Computed values

Task: estimate the r²SCAN+rVV10 result for K2USnTe4 [P2/m].
Answer: energy above hull 1 meV/atom, cohesive energy 3.66 eV/atom, density 5.42 g/cm³ and formation energy with spin-orbit coupling -0.988 eV/atom